| Formula | Space group | Case | Functional | Result |
|---|---|---|---|---|
| RhIr | R3̄m | - | r²SCAN | formation energy -0.03 eV per atom |
| MgGaAlSe4 | I-4 | - | r2SCAN+rVV10 | mean on site force constant (Mg) 96 N/m; mean on site force constant (Ga) 161 N/m; mean on site force constant (Al) 177 N/m; mean on site force constant (Se) 132 N/m |
| Zn₂PdF₆ | P3̄1m | - | r²SCAN | bulk modulus 100 GPa |
| Mg₂CdSeS₂ | Cmc2₁ | substitutional nickel impurity at the magnesium site (Ni(Mg)), at the defect's most favorable μ limit | r2SCAN+rVV10 with HSE06 band edges | formation energy with Fermi level at valence band top (charge +2) 0.38 eV; formation energy with Fermi level at valence band top (charge +1) -0.13 eV; formation energy with Fermi level at valence band top (charge 0) 0.61 eV; formation energy with Fermi level at valence band top (charge -1) 3.41 eV; formation energy with Fermi level at valence band top (charge -2) 7.62 eV |